Calculated properties

BaAg$_2$GeTe$_3$S (No. 1), positive charge carriers (holes) by r2SCAN + spin-orbit coupling (remark: The undoped crystal's own electrons and holes change the coefficient by 10 μV/K or more up to 10¹⁹ per cm³ at 600 K and up to 10¹⁹ at 900 K, and the second set's often at heavier doping and lower temperature too. Those values, of which some even have their sign reversed, hang on the gap, and on giving electrons and holes the same relaxation time. r2SCAN usually makes a gap too narrow. HSE06 gives these bands a gap of 0.65 eV) -> highest power factor over relaxation time (300 K) 3.4 ×10¹⁰ W/(m K² s), highest power factor over relaxation time (600 K) 9.0 ×10¹⁰ W/(m K² s), highest power factor over relaxation time (900 K) 16 ×10¹⁰ W/(m K² s)
HfMn$_6$Co$_6$ (No. 71) by DFT (r2SCAN) -> magnetic moment 2.33 μB/atom
SrCu (No. 62) by DFT (r2SCAN) -> unscreened plasma energy of free electrons 3.74 eV, least unscreened plasma energy over polarisations 3.15 eV, lowest plasmon 6.09 eV, plasmonic quality −ε1/ε2 at 633 nm 0.98, sunlight absorbed by an opaque piece 36 %, daylight through a 10 nm film 47 %
scheelite lutetium vanadate, negative charge carriers (e⁻) by HSE06 + spin-orbit coupling -> Seebeck coefficient at 900 K (doping 1e+18 per cm³) -790 μV/K, Seebeck coefficient at 900 K (doping 1e+19 per cm³) -592 μV/K, Seebeck coefficient at 900 K (doping 1e+20 per cm³) -395 μV/K, Seebeck coefficient at 900 K (doping 1e+21 per cm³) -210 μV/K
Sr$_2$CaRuO$_6$ (No. 14) by DFT (r2SCAN) -> log moment slope with log volume 0.08
LaYScAlO$_6$ (No. 77) by evGW0 from r2SCAN -> least direct gap by evGW0 8.24 eV
α-aluminium oxide (No. 167), Zr–C defect pair (ZrAl–CO) by PBE0 -> binding energy (positive if they attract) (C_O(+2) + Zr_Al(+1) → C_O–Zr_Al(+3)) -0.31 eV, binding energy (positive if they attract) (C_O(+1) + Zr_Al(+1) → C_O–Zr_Al(+2)) 0.09 eV, binding energy (positive if they attract) (C_O(0) + Zr_Al(+1) → C_O–Zr_Al(+1)) 0.41 eV, binding energy (positive if they attract) (C_O(-1) + Zr_Al(+1) → C_O–Zr_Al(0)) 1.22 eV, binding energy (positive if they attract) (C_O(-2) + Zr_Al(+1) → C_O–Zr_Al(-1)) 2.07 eV
hafnium zirconate (No. 115) by DFT (r2SCAN) -> mean linear thermal expansion at 300 K 10.8 ppm/K, mean linear thermal expansion from 300 to 1000 K 12.0 ppm/K, fully quasi harmonic thermal expansion at 300 K 11.8 ppm/K, mean Gruneisen parameter at 300 K 2.11, thermal pressure at 300 K 5.9 MPa/K, zero point swelling 0.69 % of volume
NiRh$_6$Al$_5$ (No. 65) by DFT (r2SCAN) -> volume 13.1 Å³/atom
Ca8Zn2Ga (C2/m) by DFT (r2SCAN) -> states at the Fermi level per eV per atom of its element (Ca 3d) 0.49, states at the Fermi level per eV per atom of its element (Zn 3d) 0.003, states at the Fermi level per eV per atom of its element (Ga 4s) 0.012, states at the Fermi level per eV per atom of its element (Ga 4p) 0.48
Al$_3$P$_2$As (No. 156) by hybrid DFT (HSE06) (remark: doubtful: it includes the strain energy of another functional's geometry) -> formation energy -0.70 eV/atom
cubic yttrium(III) oxide (No. 206), vacancy–F defect pair (VY–FO) by PBE0 (remark: the host may rearrange around F_O–v_Y(+2); the host may rearrange around F_O–v_Y(+1)) -> transition level above valence band (+2/+1) 1.09 eV
Y$_3$ZnIn$_3$ (No. 12) by DFT (r2SCAN) -> electrons per atom (filled shells, Y 4d) 2.0, band centre from the Fermi level (filled shells, Y 4d) -1.64 eV, electrons per atom (filled shells, Zn 3d) 9.9, band centre from the Fermi level (filled shells, Zn 3d) -7.45 eV, electrons per atom (filled shells, In 5s) 1.2, band centre from the Fermi level (filled shells, In 5s) -5.80 eV
Sr$_2$MnSnO$_6$ (No. 87), -1.2% biaxial strain in the (001) plane by PET-OMat-S (machine-learned potential) (remark: without LO-TO splitting) -> highest zone-center phonon 718 cm-1
La4IrO7 (C2/m), at 6 GPa by DFT (r2SCAN) -> lattice constant a 13.47 Å, lattice constant b 3.918 Å, lattice constant c 9.274 Å, density 8.023 g/cm³, mean distance to the nearest neighbour 2.201 Å, shortest distance from O to its first shell of neighbours 1.959 Å
CuZnCr4S8 (F-43m), at 300 K by DFT (r2SCAN) -> median free path (heat carriers) 170 nm, median speed (heat carriers) 3.0 km/s, median lifetime (heat carriers) 52 ps
LaCuHf$_2$N$_4$ (No. 63), H interstitial (H$_{\mathrm{i}}$) by r2SCAN with HSE06 band edges -> transition level above valence band (+1/0) 1.00 eV, transition level below conduction band (+1/0) 0.00 eV
NiAs-type magnesium telluride (No. 194), at 300 K by r2SCAN+rVV10 -> lattice thermal conductivity 2.9 W/(m K), isotopically pure lattice thermal conductivity 3.0 W/(m K), lattice thermal conductivity in 100 nm grains 2.3 W/(m K), lattice thermal diffusivity 1.9 mm²/s, isochoric heat capacity 1.52 MJ/(m³ K), heat capacity weighted anharmonic linewidth percent of frequency 4.6
Ru2As3P (Pm) by DFT (r2SCAN) (remark: signs depend on the cell's orientation) -> piezoelectric strain coefficient (d11) 0.0 pC/N, piezoelectric strain coefficient (d12) -0.3 pC/N, piezoelectric strain coefficient (d13) -0.1 pC/N, piezoelectric strain coefficient (d15) 0.0 pC/N, piezoelectric strain coefficient (d24) -0.8 pC/N, piezoelectric strain coefficient (d26) -0.7 pC/N
ilmenite-type LN (No. 148), substitutional Cl impurity at the O site (ClO) by r2SCAN with HSE06 band edges -> unpaired electrons (charge +1) 0.00, unpaired electrons (charge 0) 1, unpaired electrons (charge -1) 0.00
Mg2GaSbN4 (Pmn21), (010) surface by r2SCAN+rVV10 -> surface ionization energy 4.95 eV
Rb$_2$PtS$_2$ (No. 36) by r2SCAN+rVV10 -> formation energy -1.07 eV/atom
CaNi$_2$O$_4$ (No. 13) by r2SCAN+U -> mean phonon frequency (Ca) 222 cm-1, mean phonon frequency (Ni) 306 cm-1, mean phonon frequency (O) 446 cm-1
In$_3$GaSe$_2$S$_2$ (No. 156), neutral missing In atom (VIn) (site 5 of 6), 48-atom cell by r2SCAN+D3(BJ) (remark: doubtful) -> net spin moment of the cell 0.333 μB, largest spin moment on one atom 0.034 μB